First-principles data

Task: estimate the DFT-PBEsol result for Zn3La3Mg6AsP8 (P31m, trigonal) (near configuration) (remark: doubtful: the cell, or its vacuum, may be too small for this result).
Answer: pair interaction energy (negative = attractive) 0.016 eV